Computed values

tetragonal TaO2(110) covered by orthorhombic AuSn4(001) | r²SCAN+rVV10 | ideal work of separation 1.02 J/m² | minimum atom–atom distance between film and substrate 2.22 angstrom | interfacial contact potential 0.63 eV
zinc thioindate (R3m, no. 160) | r²SCAN+rVV10 | distance to the convex hull 78 meV per atom | cohesive energy Ec 3.51 eV atom⁻¹ | density 4.42 g/cm³ [experiment: ZnIn2S4 ((III)a layered polytype, R3m): density 4.38 g/cm³]
Dy2Te4O11 (C2/c, no. 15) | r2SCAN | bulk modulus B 57.1 GPa
Ta4Ir2N (Fd-3m, no. 227) | r2SCAN | formation energy per atom -0.8 eV atom⁻¹
LaTc2Al2B (P4/mmm, no. 123) | r2SCAN | interband contribution to ε2 at 0.5 eV 43 | interband contribution to ε2 at 0.75 eV 35 | interband contribution to ε2 at 1 eV 36 | interband contribution to ε2 at 1.25 eV 29 | interband contribution to ε2 at 1.5 eV 24 | interband contribution to ε2 at 2 eV 13
Si5C (P-6m2, no. 187), -1% uniaxial deformation along [1-100] | PET-OMAD-S (machine-learned potential) | average volume per atom 16 A^3/atom
Rb3Tl3CrCl8 (C2/m) | r²SCAN+U+rVV10 | magnitude of the Cr spin magnetic moment with spin-orbit coupling 3.49 μB | total spin magnetization with SOC 4.00 μB per formula unit
Fe2CoAl (Immm, no. 71) | r2SCAN | σ_abs/V for a small spherical nanoparticle in water at λ = 400–700 nm 17 μm²/μm³ | σ_abs/V for a small spherical nanoparticle in water at λ = 700–1350 nm 6.8 μm²/μm³